Crystal & Symmetry & Method & Result \\
\hline
In2Zr2Se3S3 & Pm & HSE06 & unit-cell volume 246.0 Å³; number of formula units Z 1 \\
TiNH & F-43m & B1WC & unit-cell volume (Z = 4) 98.23 Å³; volume per atom 8.186 Å³ \\
Rb2NaCrI6 & P-3m1 & r²SCAN & unit-cell volume 430.1 Å³; number of formula units Z 1; volume per atom 43.01 Å³ \\
L12 PdAu3 & - & LDA & unit-cell volume (Z = 1) 64.09 Å³ \\
Ta6C5 & C2/m & HSE06 & unit-cell volume (Z = 2) 261.4 Å³; volume per atom 11.88 Å³ \\
NbRu2Al & P4/mmm & PET-OMAD-S (machine-learned potential) & unit-cell volume (4 atoms) 57.41 Å³ \\
Cd4BeO5 & P2_1/c & r²SCAN & unit-cell volume 950.4 Å³; number of formula units Z 8 \\
D03 Ni3Sn & - & r²SCAN & unit-cell volume (16 atoms) 202.1 Å³ \\
NbCrGe & P3m1 & LDA & unit-cell volume 44.96 Å³; number of atoms in the cell 3 \\
EuSrSiS4 & P21/m & PBE+U & unit-cell volume (Z = 2) 347.6 Å³ \\
Sr3Ir & R-3 & r2SCAN+rVV10 & unit-cell volume (hexagonal axes) 1014 Å³; number of formula units Z 6 \\
RbLu2TaO6 & Cm & r2SCAN+rVV10 & unit-cell volume (Z = 4) 528.8 Å³; volume per atom 13.22 Å³ \\